V5Ge3 (space group I4/mcm), dilute Ga solute | r2SCAN meta-GGA (remark: it replaces Ge) | heat of solution at saturation: -0.14 eV | change of volume: 0.5 Å³ per solute atom
Sn(PO4)F (space group #15) | HSE06 hybrid DFT | theoretical band gap: 5.0 eV